Computed values

- La12MgCo6 (Im-3): r2SCAN electrons outside the atoms per formula unit 0.62
- Ra3MnN3 (P6_3/m): r2SCAN+rVV10 electrons outside the atoms per formula unit 0.10
- Ca5MoN5 (Pbcm): r2SCAN electrons outside the atoms per formula unit 0.30